Compound; Space group; System; Theory; Remark; Result
BaAl2Te4; P4/nbm; interstitial Al, in the growth that favours it most; r2SCAN+rVV10 with HSE06 band edges; further charges may be stable; "formation energy with Fermi level at valence band top (charge +3) 0.17 eV; formation energy with Fermi level at valence band top (charge +2) -0.16 eV; formation energy with Fermi level at valence band top (charge +1) 0.06 eV"
monoclinic Zn2MoO7Te; P2_1; Te-on-Zn antisite defect (Te_Zn), Wyckoff position 2a at (0.02, 0, 0.26), chemical potentials most favourable to the defect; r2SCAN with HSE06 band edges; further charges may be stable; formation energy with Fermi level at valence band top (charge -2) 9.56 eV
CrVO4-type VInO4; -; H interstitial (H_i), under the most favorable growth conditions for the defect; r2SCAN with HSE06 band edges; -; "formation energy with Fermi level at valence band top (charge +1) -2.33 eV; formation energy with Fermi level at valence band top (charge 0) 0.99 eV; formation energy with Fermi level at valence band top (charge -1) 6.51 eV"
trigonal ZnBaO2; P3_121; Mn substituting for Zn (Mn_Zn), under the most favorable growth conditions for the defect; r2SCAN with HSE06 band edges; -; "formation energy with Fermi level at valence band top (charge +3) -4.17 eV; formation energy with Fermi level at valence band top (charge +2) -3.22 eV; formation energy with Fermi level at valence band top (charge +1) -1.88 eV"
alpha-Cu2BaSe2; -; Gd substituting for Cu (Gd_Cu), 4c site (0.06, 0.25, 0.89), most favorable growth conditions for this defect; r2SCAN with HSE06 band edges; further charges may be stable; "formation energy with Fermi level at valence band top (charge +2) 2.75 eV; formation energy with Fermi level at valence band top (charge +1) 4.39 eV; formation energy with Fermi level at valence band top (charge 0) 6.07 eV"
rhombohedral SmRbO2; R-3m; Ba substituting for Rb (Ba_Rb), under the most favorable growth conditions for the defect; r2SCAN with HSE06 band edges; further charges may be stable; formation energy with Fermi level at valence band top (charge +1) -2.86 eV
cubic AlRhFeTi; F-43m; Ge substituting for Al (Ge_Al), under the most favorable growth conditions for the defect; r2SCAN with HSE06 band edges; -; "formation energy with Fermi level at valence band top (charge +1) 0.57 eV; formation energy with Fermi level at valence band top (charge 0) 1.86 eV"
W2MoSe2S4; P-6m2; Se vacancy, in the growth that favours it most; r2SCAN+rVV10 with HSE06 band edges; -; "formation energy with Fermi level at valence band top (charge 0) 1.54 eV; formation energy with Fermi level at valence band top (charge -1) 2.86 eV"
MgCd2ZnTe4; I-4; Li on Cd's site, site 2c at 0 0.5 0.25, in the growth that favours it most; r2SCAN+rVV10 with HSE06 band edges; -; "formation energy with Fermi level at valence band top (charge +1) 1.35 eV; formation energy with Fermi level at valence band top (charge 0) 1.09 eV; formation energy with Fermi level at valence band top (charge -1) 1.19 eV"
orthorhombic CaAlO4B; Ccc2; Al-on-B antisite defect (Al_B), under the most favorable growth conditions for the defect; r2SCAN with HSE06 band edges; -; "formation energy with Fermi level at valence band top (charge +2) 0.56 eV; formation energy with Fermi level at valence band top (charge 0) 1.61 eV; formation energy with Fermi level at valence band top (charge -1) 7.90 eV; formation energy with Fermi level at valence band top (charge -2) 14.58 eV"
tetragonal ordered AgIn0.5Ga0.5Se2; I-4; Si substituting for Ga (Si_Ga), under the most favorable growth conditions for the defect; r2SCAN+rVV10 with HSE06 band edges; -; "formation energy with Fermi level at valence band top (charge +1) -0.18 eV; formation energy with Fermi level at valence band top (charge 0) 0.99 eV"
hexagonal W3Te2Se4; P-6m2; Re substituting for W (Re_W), Wyckoff position 1a at (0, 0, 0), chemical potentials most favourable to the defect; r2SCAN+rVV10 with HSE06 band edges; -; "formation energy with Fermi level at valence band top (charge +1) -0.09 eV; formation energy with Fermi level at valence band top (charge 0) 0.95 eV"
ordered Hf0.5Zr0.5O2; P2_1; H interstitial (H_i), under the most favorable growth conditions for the defect; r2SCAN with HSE06 band edges; further charges may be stable; "formation energy with Fermi level at valence band top (charge +1) -1.87 eV; formation energy with Fermi level at valence band top (charge -1) 5.93 eV"
Ba₂GeSb₄S₁₀; P4₂/mbc; Sb-site Eu, 8h site at (0.04, 0.84, 0), under the most favorable growth conditions for the defect; r2SCAN+rVV10 with HSE06 band edges; -; "formation energy with Fermi level at valence band top (charge 0) 0.38 eV; formation energy with Fermi level at valence band top (charge -1) 1.09 eV; formation energy with Fermi level at valence band top (charge -2) 3.02 eV"
triclinic Bi4P6Se18; P-1; O substituting for Se (O_Se), 2i, frac. coords. 0.17 0.78 0.3, growth conditions minimizing the defect's E_form; r2SCAN+rVV10 with HSE06 band edges; -; "formation energy with Fermi level at valence band top (charge +1) 0.40 eV; formation energy with Fermi level at valence band top (charge 0) 0.49 eV; formation energy with Fermi level at valence band top (charge -2) 4.97 eV"
tetragonal ordered CdTe0.25Se0.5S0.25; I-42m; F substituting for Se (F_Se), under the most favorable growth conditions for the defect; r2SCAN+rVV10 with HSE06 band edges; further charges may be stable; "formation energy with Fermi level at valence band top (charge +1) 0.00 eV; formation energy with Fermi level at valence band top (charge -1) 2.98 eV"
Li2B6O9F2; Cc; Mn on Li's site, site 4a at 0 0.04 0, in the growth that favours it most; r2SCAN with HSE06 band edges; -; "formation energy with Fermi level at valence band top (charge +2) -4.42 eV; formation energy with Fermi level at valence band top (charge +1) -3.81 eV; formation energy with Fermi level at valence band top (charge 0) 2.03 eV; formation energy with Fermi level at valence band top (charge -1) 7.57 eV; formation energy with Fermi level at valence band top (charge -2) 15.32 eV; formation energy with Fermi level at valence band top (charge -3) 22.67 eV"
rhombohedral U3CdNa4N8; R-3m; Cd-on-U antisite defect (Cd_U), μi fixed by the host's decomposition phases; r2SCAN with HSE06 band edges; further charges may be stable; formation energy with Fermi level at valence band top (charge -4) 7.96 eV
Al5C3N; P63/mmc; interstitial C, in the growth that favours it most; r2SCAN with HSE06 band edges; -; "formation energy with Fermi level at valence band top (charge +1) 2.29 eV; formation energy with Fermi level at valence band top (charge 0) 3.36 eV; formation energy with Fermi level at valence band top (charge -1) 4.95 eV; formation energy with Fermi level at valence band top (charge -2) 6.64 eV"
rhombohedral PrCsS2; R-3m; F substituting for S (F_S), under the most favorable growth conditions for the defect; r2SCAN+rVV10 with HSE06 band edges; further charges may be stable; "formation energy with Fermi level at valence band top (charge +1) -2.03 eV; formation energy with Fermi level at valence band top (charge 0) 0.93 eV"
monoclinic SrTeSe2; Pm; I substituting for Se (I_Se), 2c site (-0.01, 0.25, 0.65), most favorable growth conditions for this defect; r2SCAN+rVV10 with HSE06 band edges; -; "formation energy with Fermi level at valence band top (charge +1) 0.77 eV; formation energy with Fermi level at valence band top (charge 0) 1.70 eV"
monoclinic CdAg2GeTe2Se2; C2; Te vacancy (V_Te), under the most favorable growth conditions for the defect; r2SCAN+rVV10 with HSE06 band edges; further charges may be stable; formation energy with Fermi level at valence band top (charge 0) 1.73 eV
monoclinic Ta3LaO9; C2/m; Ta vacancy (V_Ta), 4i, frac. coords. 0.42 0 0.26, growth conditions minimizing the defect's E_form; r2SCAN with HSE06 band edges; further charges may be stable; "formation energy with Fermi level at valence band top (charge +3) 3.66 eV; formation energy with Fermi level at valence band top (charge +2) 4.65 eV; formation energy with Fermi level at valence band top (charge +1) 6.17 eV; formation energy with Fermi level at valence band top (charge 0) 7.46 eV; formation energy with Fermi level at valence band top (charge -1) 8.81 eV; formation energy with Fermi level at valence band top (charge -2) 10.96 eV"